Simulation summary

Zr6PtZn5 (space group Immm); r2SCAN meta-GGA; net moment 0.05 μB per atom
P-62m TaN(10-10) on P4/nmm NaMgAs(001), fit 2; r2SCAN+rVV10 with HSE06 band edges (remark: this method failed a lab check: a barrier's change between two metals on one substrate); electron barrier 0.133 eV; hole barrier 1.62 eV